First-principles data

SnGe₄Si in Imm2, (010)-oriented surface, H-capped slab of thickness 6.2 Å; PET-OMat-S (machine-learned potential); surface energy referenced to the bulk and molecular H₂ 0.232 J/m²
zinc-blende silicon carbide, (110)-oriented surface, H-capped slab of thickness 7.7 Å; DFT (PBEsol); surface energy referenced to the bulk and molecular H₂ -0.031 J/m²
ordered Sn₀.₅Ge₀.₅ in R-3m, (11-20)-oriented surface, H-capped slab of thickness 8.6 Å; DFT (PBEsol); surface energy referenced to the bulk and molecular H₂ 0.288 J/m²
SnSi₂Ge₃ in Imm2, (010)-oriented surface, H-capped slab of thickness 12.1 Å; PET-OMat-S (machine-learned potential); surface energy referenced to the bulk and molecular H₂ 0.168 J/m²
Sn2GeSi in R3m, (11-20) surface, 8.7 Å film, hydrogen-capped; DFT (PBE); surface energy referenced to the bulk and molecular H₂ 0.344 J/m²
zinc-blende SiGe in F-43m, (110) surface, 21.8 Å film, hydrogen-capped; PET-OMAD-S (machine-learned potential); surface energy referenced to the bulk and molecular H₂ 0.233 J/m²
SnGe3 in R3m, (11-20) surface, 4.2 Å film, hydrogen-capped; DFT (PBEsol); surface energy referenced to the bulk and molecular H₂ 0.351 J/m²